First-principles data

[HSE06 hybrid DFT] KF·2H₂O (Pmc2₁), (110) facet, H-terminated, with 2 O beneath, from the bulk band edges: surface electron affinity = 0.33 eV
[r2SCAN meta-GGA] KScSSe (P3m1) (remark: doubtful): hole effective mass (harmonic mean over directions) = 0.523 m_0
[r2SCAN meta-GGA] Y₂Pt₄SnSi₃ (P4̄m2): CIE L* = 75, colour parameter a* = -1, b* = 11, CIE 1976 a,b chroma = 11
[r2SCAN meta-GGA] Na₂PuO₂Cl₄ (C2/m): d_NN(Pu–O) = 1.73 angstrom, d_NN(Pu–Cl) = 2.69 angstrom, d_NN(Na–Cl) = 2.92 angstrom
[r2SCAN meta-GGA] Sr₂Mg₃AgSn₄ (P4̄m2): cell volume per atom = 27.3 Å^3/atom
[MACE-MPA-0 (machine-learned potential)] Ca₂Cu₂PAs (P6̄m2), +0.8% uniaxial deformation along [11̄00]: lowest optical phonon frequency at Γ (imaginary shown as negative) = 83.26 cm⁻¹
[r2SCAN with HSE06 band edges] sillimanite (Al₂SiO₅), O vacancy (V(O)), 4c site (0.0, 0.25, 0.52), most favorable growth conditions for this defect (remark: further charges may be stable): E_form at the VBM (q = +2) = -6.06 eV, E_form at the VBM (q = +1) = -1.64 eV, E_form at the VBM (q = 0) = 1.39 eV
[r2SCAN meta-GGA] Ca2MnAs2 (Ibam), at 600 K: a-axis κ_ph within one 100 nm crystallite = 1.3 W/mK, phonon thermal conductivity in the b direction inside one 100 nm grain = 0.93 W/mK, single-grain lattice thermal conductivity κ_l (c axis, 100 nm grain) = 1.7 W/mK
[HSE06 hybrid DFT] KLiPuBr5 (C2/c): calculated direct band gap = 3.35 eV
[r2SCAN meta-GGA] Li₄TiOsO₆ (C2): d_NN(Ti–O) = 1.94 angstrom, d_NN(Os–O) = 1.96 angstrom, d_NN(Li–O) = 2.02 angstrom
[r2SCAN meta-GGA] W₄CuAgGa₂ (Pm), (001) plane strained biaxially by -1.5%: N(E) within ~0.2 eV of E_F = 0.403 states/eV per atom, elastic strain energy = 8.199 meV per atom, mean in-plane normal stress in the tension-positive convention = -5.669 GPa
[r2SCAN meta-GGA] TiV2Mo5 (I4/mmm): Bader volume averaged over Ti sites = 9.7 Å3, Bader volume averaged over V sites = 11.1 Å3, Bader volume averaged over Mo sites = 17.5 Å3
[HSE06 hybrid DFT] Li₃CuF₆ (R3̄): highest Γ-point phonon frequency without LO–TO splitting (HSE06) = 552 cm⁻¹, band strength A of the most intense infrared absorption with the HSE06 hybrid functional = 557 km/mol per formula unit, total IR intensity per unit volume (HSE06) = 29.81 km/mol per Å³, relative contribution of the most intense peak to the total infrared intensity at the HSE06 level = 18 %
[r2SCAN meta-GGA] SnP₂N₄ (Cmm2): formation enthalpy = -0.46 eV per atom
[r2SCAN+rVV10] film of rhombohedral LaAlO₃(101̄4) on tetragonal CdZnTe₂(100) [zincblende (110)]: work of separation per unit area = 0.72 J/m², shortest film–substrate distance = 1.95 angstrom, dipole-induced potential shift at the interface = -0.93 eV
[r2SCAN+rVV10 and r2SCAN] AgAlSiTe₄ (I4̄): averaged LO-phonon energy E_LO = 29 meV